First-principles data

Task: estimate the DFT-r2SCAN result for Ba7Au4Zn [Cm, No. 8].
Answer: Ba-5d N(EF) per eV per Ba atom 0.76, Au-5d N(EF) per eV per Au atom 0.023 and Zn-3d N(EF) per eV per Zn atom 0.004

Q: What does DFT-r2SCAN give for YPt2Zn3 [P6/mmm]?
A: The optical absorption per unit volume of a small spherical particle in water between 400 and 700 nm is 29 μm²/μm³ and the optical absorption per unit volume of a small spherical particle in water between 700 and 1350 nm is 3.9 μm²/μm³.